Computed values

1. NaO6SbSr3 (R-3c, #167), (01-12) surface plane, terminated by a half layer of NaSr over O: r2SCAN surface energy 1.16 J/m2
2. Ca3MgO (Pm-3m, #221), (2 1 0) surface plane: r2SCAN surface energy 0.73 J/m2
3. C4Cs4N4Re6S9 (P-1, #2), (1 1 -1) surface plane, terminated by 2 N (out of CsN2S2) over Cs (out of Cs2S2), 2 C, CsS2 (out of Cs2S2), 2 S, 2 Re, CsS2 (out of CsN2S2) and CsN2S2: r²SCAN+rVV10 surface energy 0.28 J/m2
4. GeO12S3Zn (R3c, #161), (01-12) surface plane: r2SCAN (remark: may be polar) surface energy 0.53 J/m2
5. TiCoB4 (Pbam), (121) surface, no spin: r2SCAN surface energy 2.36 J/m2
6. Ag2GaSe4Tl (I-4, #82), (1 0 2) surface plane: r²SCAN+rVV10 surface energy 0.46 J/m2
7. Ge2SbS3 (P21/m), (10-1) surface, ending in S over 2 S: r²SCAN+rVV10 surface energy 0.21 J/m2
8. Ni5Sr2Zn5 (Cmmm, #65), (0 2 1) surface plane, no spin: r2SCAN surface energy 1.14 J/m2
9. CsHgAlTe3 (P21/c), (010) surface: r2SCAN surface energy 0.08 J/m2
10. C2N3Ti8 (C2/m, #12), (1 1 0) surface plane, terminated by 2 Ti over CN: r2SCAN surface energy 2.57 J/m2
11. Cs2Al2P2S (C2/m), (110) surface, 11.2 Å film: SevenNet-l3i5 (machine-learned potential) surface energy 0.29 J/m2
12. HfMgMnO4 (P4_122, #91), (0 0 1) surface plane: r²SCAN+U surface energy 1.35 J/m2
13. In2MoO8Te (Cmmm, #65), (0 1 0) surface plane, 6.9 Å film: r²SCAN+D3(BJ)-ATM surface energy 0.45 J/m2
14. Cd2CuInS4 (I-42m, #121), (1 0 2) surface plane: r²SCAN+rVV10 surface energy 0.64 J/m2
15. Au2GdSi2 (I4/mmm, #139), (1 0 1) surface plane, terminated by a half layer of Gd over Au: r2SCAN surface energy 1.15 J/m2
16. HgK2SnTe6Zn2 (C2/c, #15), (1 1 2) surface plane: r²SCAN+rVV10 surface energy 0.32 J/m2